Compound, Symmetry, Method, Remark, Result
TmMgSn, #139, r2SCAN + spin-orbit coupling, "The undoped crystal's own electrons and holes change the coefficient by 10 μV/K or more up to 10²⁰ per cm³ at 300 K, up to 10²¹ at 600 K and up to 10²¹ at 900 K, and the second set's often at heavier doping and lower temperature too. Those values hang on the overlap, and on giving electrons and holes the same relaxation time. r2SCAN can close a real gap. In the DFT code and without spin-orbit coupling, HSE06 gives these bands no gap", intrinsic a-axis thermopower at 300 K 7 μV K⁻¹; intrinsic a-axis thermopower at 600 K 6 μV K⁻¹; intrinsic a-axis thermopower at 900 K 6 μV K⁻¹; undoped thermopower at 300 K with ∇T along c -2 μV K⁻¹; undoped thermopower at 600 K with ∇T along c -8 μV K⁻¹; undoped thermopower at 900 K with ∇T along c -13 μV K⁻¹
Ag2In2SiSe6, Cc, r2SCAN + spin-orbit coupling, "The undoped crystal's own electrons and holes change the coefficient by 10 μV/K or more up to 10¹⁸ per cm³ at 900 K, and the second set's often at heavier doping and lower temperature too. Those values hang on the gap, and on giving electrons and holes the same relaxation time. r2SCAN usually makes a gap too narrow. HSE06 gives these bands a gap of 1.41 eV", thermoelectric power of the undoped crystal at 600 K -603 μV K⁻¹; thermoelectric power of the undoped crystal at 900 K -429 μV K⁻¹
Sr2CaBi2, P-3m1, HSE06 + spin-orbit coupling, -, intrinsic a-axis thermopower at 300 K -534 μV K⁻¹; intrinsic a-axis thermopower at 600 K -316 μV K⁻¹; intrinsic a-axis thermopower at 900 K -248 μV K⁻¹; undoped thermopower at 300 K with ∇T along c 98 μV K⁻¹; undoped thermopower at 600 K with ∇T along c 89 μV K⁻¹; undoped thermopower at 900 K with ∇T along c 93 μV K⁻¹
Cd5ZnO6, C2/m, HSE06 + spin-orbit coupling, -, "thermoelectric power of the undoped crystal along its lowest-resistivity direction at 600 K -506 μV K⁻¹; thermoelectric power of the undoped crystal along its lowest-resistivity direction at 900 K -317 μV K⁻¹; S (undoped, second-best conducting axis, 600 K) -561 μV K⁻¹; S (undoped, second-best conducting axis, 900 K) -358 μV K⁻¹; intrinsic thermopower along the third most conductive direction at 600 K -661 μV K⁻¹; intrinsic thermopower along the third most conductive direction at 900 K -430 μV K⁻¹"
ottemannite tin sesquisulfide, -, r2SCAN + spin-orbit coupling, "The undoped crystal's own electrons and holes change the coefficient by 10 μV/K or more up to 10¹⁹ per cm³ at 900 K, and the second set's often at heavier doping and lower temperature too. Those values hang on the gap, and on giving electrons and holes the same relaxation time. r2SCAN usually makes a gap too narrow. HSE06 gives these bands a gap of 1.23 eV", thermoelectric power of the undoped crystal at 600 K -188 μV K⁻¹; thermoelectric power of the undoped crystal at 900 K -129 μV K⁻¹
AgIn2AsS2, #119, HSE06 + spin-orbit coupling, -, thermoelectric power of the undoped crystal at 600 K -446 μV K⁻¹; thermoelectric power of the undoped crystal at 900 K -298 μV K⁻¹
orthorhombic germanium monosulfide, -, r2SCAN + spin-orbit coupling, -, intrinsic a-axis thermopower at 600 K -650 μV K⁻¹; intrinsic a-axis thermopower at 900 K -438 μV K⁻¹; intrinsic b-axis thermopower at 600 K -406 μV K⁻¹; intrinsic b-axis thermopower at 900 K -183 μV K⁻¹; undoped thermopower at 600 K with ∇T along c -558 μV K⁻¹; undoped thermopower at 900 K with ∇T along c -449 μV K⁻¹
Mo2SeS3, P3m1, HSE06 + spin-orbit coupling, -, thermoelectric power of the undoped crystal at 600 K -189 μV K⁻¹; thermoelectric power of the undoped crystal at 900 K -141 μV K⁻¹
BeZnGe2As4, #82, HSE06 + spin-orbit coupling, -, thermoelectric power of the undoped crystal at 600 K -191 μV K⁻¹; thermoelectric power of the undoped crystal at 900 K -91 μV K⁻¹
Y4N2Te2S, #12, HSE06 + spin-orbit coupling, -, "thermoelectric power of the undoped crystal along its lowest-resistivity direction at 900 K 71 μV K⁻¹; S (undoped, second-best conducting axis, 900 K) 198 μV K⁻¹; intrinsic thermopower along the third most conductive direction at 900 K 562 μV K⁻¹"
ThRh2, #194, r2SCAN + spin-orbit coupling, "The undoped crystal's own electrons and holes change the coefficient by 10 μV/K or more up to 10²¹ per cm³ at 300 K, up to 10²¹ at 600 K and up to 10²¹ at 900 K, and the second set's often at heavier doping and lower temperature too. Those values, of which some even have their sign reversed, hang on the overlap, and on giving electrons and holes the same relaxation time. HSE06 gives these bands no gap", intrinsic a-axis thermopower at 300 K 0 μV K⁻¹; intrinsic a-axis thermopower at 600 K 0 μV K⁻¹; intrinsic a-axis thermopower at 900 K -6 μV K⁻¹; undoped thermopower at 300 K with ∇T along c -21 μV K⁻¹; undoped thermopower at 600 K with ∇T along c -20 μV K⁻¹; undoped thermopower at 900 K with ∇T along c -6 μV K⁻¹
In2TeSe2, #12, HSE06 + spin-orbit coupling, -, "thermoelectric power of the undoped crystal along its lowest-resistivity direction at 600 K -105 μV K⁻¹; thermoelectric power of the undoped crystal along its lowest-resistivity direction at 900 K -83 μV K⁻¹; S (undoped, second-best conducting axis, 600 K) -661 μV K⁻¹; S (undoped, second-best conducting axis, 900 K) -436 μV K⁻¹; intrinsic thermopower along the third most conductive direction at 600 K -904 μV K⁻¹; intrinsic thermopower along the third most conductive direction at 900 K -682 μV K⁻¹"
AlSiTe, #166, r2SCAN + spin-orbit coupling, "The undoped crystal's own electrons and holes change the coefficient by 10 μV/K or more up to 10¹⁸ per cm³ at 900 K, and the second set's often at heavier doping and lower temperature too. Those values hang on the gap, and on giving electrons and holes the same relaxation time. r2SCAN usually makes a gap too narrow. HSE06 gives these bands a gap of 1.44 eV", thermoelectric power of the undoped crystal at 600 K 192 μV K⁻¹; thermoelectric power of the undoped crystal at 900 K 71 μV K⁻¹
HfZr2Pd4As4, #6, r2SCAN + spin-orbit coupling, "The undoped crystal's own electrons and holes change the coefficient by 10 μV/K or more up to 10²⁰ per cm³ at 300 K, up to 10²¹ at 600 K and up to 10²¹ at 900 K, and the second set's often at heavier doping and lower temperature too. Those values, of which some even have their sign reversed, hang on the overlap, and on giving electrons and holes the same relaxation time. r2SCAN can close a real gap. HSE06 gives these bands no gap", "thermoelectric power of the undoped crystal along its lowest-resistivity direction at 300 K -10 μV K⁻¹; thermoelectric power of the undoped crystal along its lowest-resistivity direction at 600 K 4 μV K⁻¹; thermoelectric power of the undoped crystal along its lowest-resistivity direction at 900 K 21 μV K⁻¹; S (undoped, second-best conducting axis, 300 K) -6 μV K⁻¹; S (undoped, second-best conducting axis, 600 K) -2 μV K⁻¹; S (undoped, second-best conducting axis, 900 K) -3 μV K⁻¹"
PbTiO4, #109, r2SCAN + spin-orbit coupling, -, intrinsic a-axis thermopower at 900 K -395 μV K⁻¹; undoped thermopower at 900 K with ∇T along c -819 μV K⁻¹
Ba3CaBi2O9, #164, r2SCAN + spin-orbit coupling, "The undoped crystal's own electrons and holes change the coefficient by 10 μV/K or more up to 10¹⁹ per cm³ at 600 K and up to 10²⁰ at 900 K, and the second set's often at heavier doping and lower temperature too. Those values, of which some even have their sign reversed, hang on the gap, and on giving electrons and holes the same relaxation time. r2SCAN usually makes a gap too narrow. HSE06 gives these bands a gap of 1.38 eV", thermoelectric power of the undoped crystal at 300 K -690 μV K⁻¹; thermoelectric power of the undoped crystal at 600 K -336 μV K⁻¹; thermoelectric power of the undoped crystal at 900 K -228 μV K⁻¹
BaMg2Si2, #139, HSE06 + spin-orbit coupling, -, thermoelectric power of the undoped crystal at 300 K 5 μV K⁻¹; thermoelectric power of the undoped crystal at 600 K 8 μV K⁻¹; thermoelectric power of the undoped crystal at 900 K 4 μV K⁻¹
Ta2Rh2GaSb, #122, HSE06 + spin-orbit coupling, -, thermoelectric power of the undoped crystal at 600 K -598 μV K⁻¹; thermoelectric power of the undoped crystal at 900 K -504 μV K⁻¹
ScIr3B4, #176, r2SCAN + spin-orbit coupling, "The undoped crystal's own electrons and holes change the coefficient by 10 μV/K or more up to 10²¹ per cm³ at 300 K, up to 10²¹ at 600 K and up to 10²¹ at 900 K, and the second set's often at heavier doping and lower temperature too. Those values hang on the overlap, and on giving electrons and holes the same relaxation time. r2SCAN can close a real gap. HSE06 gives these bands no gap", intrinsic a-axis thermopower at 300 K 36 μV K⁻¹; intrinsic a-axis thermopower at 600 K 41 μV K⁻¹; intrinsic a-axis thermopower at 900 K 31 μV K⁻¹; undoped thermopower at 300 K with ∇T along c 18 μV K⁻¹; undoped thermopower at 600 K with ∇T along c 11 μV K⁻¹; undoped thermopower at 900 K with ∇T along c -5 μV K⁻¹
bismuth tungstate (Bi2WO6), #136, r2SCAN + spin-orbit coupling, -, intrinsic a-axis thermopower at 900 K -529 μV K⁻¹; undoped thermopower at 900 K with ∇T along c 530 μV K⁻¹
Al2BiSb, I-42d, r2SCAN + spin-orbit coupling, "The undoped crystal's own electrons and holes change the coefficient by 10 μV/K or more up to 10¹⁸ per cm³ at 900 K, and the second set's often at heavier doping and lower temperature too. Those values hang on the gap, and on giving electrons and holes the same relaxation time. r2SCAN usually makes a gap too narrow. HSE06 gives these bands a gap of 0.86 eV", thermoelectric power of the undoped crystal at 600 K -320 μV K⁻¹; thermoelectric power of the undoped crystal at 900 K -204 μV K⁻¹
BeSiAsP, I212121, HSE06 + spin-orbit coupling, -, thermoelectric power of the undoped crystal at 900 K -15 μV K⁻¹
indium monofluoride (InF), #129, r2SCAN + spin-orbit coupling, "The undoped crystal's own electrons and holes change the coefficient by 10 μV/K or more up to 10²¹ per cm³ at 300 K, up to 10²¹ at 600 K and up to 10²¹ at 900 K, and the second set's often at heavier doping and lower temperature too. Those values, of which some even have their sign reversed, hang on the overlap, and on giving electrons and holes the same relaxation time. r2SCAN can close a real gap. HSE06 gives these bands no gap", thermoelectric power of the undoped crystal at 300 K -7 μV K⁻¹; thermoelectric power of the undoped crystal at 600 K -14 μV K⁻¹; thermoelectric power of the undoped crystal at 900 K -21 μV K⁻¹
ZnSnSbAs, R3m, HSE06 + spin-orbit coupling, -, thermoelectric power of the undoped crystal at 300 K -4 μV K⁻¹; thermoelectric power of the undoped crystal at 600 K -84 μV K⁻¹; thermoelectric power of the undoped crystal at 900 K -90 μV K⁻¹
rocksalt scandium antimonide, #225, HSE06 + spin-orbit coupling, -, thermoelectric power of the undoped crystal at 300 K -6 μV K⁻¹; thermoelectric power of the undoped crystal at 600 K -11 μV K⁻¹; thermoelectric power of the undoped crystal at 900 K -15 μV K⁻¹
YbMg2Bi2, #164, r2SCAN + spin-orbit coupling, "The undoped crystal's own electrons and holes change the coefficient by 10 μV/K or more up to 10²¹ per cm³ at 300 K, up to 10²¹ at 600 K and up to 10²¹ at 900 K, and the second set's often at heavier doping and lower temperature too. Those values, of which some even have their sign reversed, hang on the overlap, and on giving electrons and holes the same relaxation time. r2SCAN can close a real gap; The holes are so heavy that they may hop rather than move in bands, which the calculation assumes", intrinsic a-axis thermopower at 300 K -67 μV K⁻¹; intrinsic a-axis thermopower at 600 K -87 μV K⁻¹; intrinsic a-axis thermopower at 900 K -94 μV K⁻¹; undoped thermopower at 300 K with ∇T along c -41 μV K⁻¹; undoped thermopower at 600 K with ∇T along c -79 μV K⁻¹; undoped thermopower at 900 K with ∇T along c -87 μV K⁻¹
niobium tetrabromide (NbBr4), #12, HSE06 + spin-orbit coupling, -, "thermoelectric power of the undoped crystal along its lowest-resistivity direction at 900 K -1035 μV K⁻¹; S (undoped, second-best conducting axis, 900 K) -443 μV K⁻¹; intrinsic thermopower along the third most conductive direction at 900 K -832 μV K⁻¹"
2H-WSe2, P63/mmc, r2SCAN + spin-orbit coupling, "The undoped crystal's own electrons and holes change the coefficient by 10 μV/K or more up to 10¹⁸ per cm³ at 900 K, and the second set's often at heavier doping and lower temperature too. Those values hang on the gap, and on giving electrons and holes the same relaxation time. r2SCAN usually makes a gap too narrow. HSE06 gives these bands a gap of 1.40 eV", intrinsic a-axis thermopower at 600 K -126 μV K⁻¹; intrinsic a-axis thermopower at 900 K -66 μV K⁻¹; undoped thermopower at 600 K with ∇T along c -316 μV K⁻¹; undoped thermopower at 900 K with ∇T along c -222 μV K⁻¹
MgGeSe2, #164, HSE06 + spin-orbit coupling, -, thermoelectric power of the undoped crystal at 900 K -340 μV K⁻¹
AgBiSCl2, #63, r2SCAN + spin-orbit coupling, "The undoped crystal's own electrons and holes change the coefficient by 10 μV/K or more up to 10¹⁹ per cm³ at 900 K, and the second set's often at heavier doping and lower temperature too. Those values hang on the gap, and on giving electrons and holes the same relaxation time. r2SCAN usually makes a gap too narrow. HSE06 gives these bands a gap of 1.55 eV", thermoelectric power of the undoped crystal at 600 K -261 μV K⁻¹; thermoelectric power of the undoped crystal at 900 K -166 μV K⁻¹
MoNiP8, #163, r2SCAN + spin-orbit coupling, "The undoped crystal's own electrons and holes change the coefficient by 10 μV/K or more up to 10²¹ per cm³ at 300 K, up to 10²¹ at 600 K and up to 10²¹ at 900 K, and the second set's often at heavier doping and lower temperature too. Those values hang on the overlap, and on giving electrons and holes the same relaxation time. r2SCAN can close a real gap. HSE06 gives these bands no gap", intrinsic a-axis thermopower at 300 K 36 μV K⁻¹; intrinsic a-axis thermopower at 600 K 44 μV K⁻¹; intrinsic a-axis thermopower at 900 K 51 μV K⁻¹; undoped thermopower at 300 K with ∇T along c -14 μV K⁻¹; undoped thermopower at 600 K with ∇T along c -27 μV K⁻¹; undoped thermopower at 900 K with ∇T along c -28 μV K⁻¹
niobium trisulfide-I, -, r2SCAN + spin-orbit coupling, "The undoped crystal's own electrons and holes change the coefficient by 10 μV/K or more up to 10¹⁹ per cm³ at 600 K and up to 10²⁰ at 900 K, and the second set's often at heavier doping and lower temperature too. Those values, of which some even have their sign reversed, hang on the gap, and on giving electrons and holes the same relaxation time. r2SCAN usually makes a gap too narrow. HSE06 gives these bands a gap of 1.09 eV", intrinsic thermopower along the third most conductive direction at 300 K 519 μV K⁻¹; intrinsic thermopower along the third most conductive direction at 600 K 344 μV K⁻¹; intrinsic thermopower along the third most conductive direction at 900 K 280 μV K⁻¹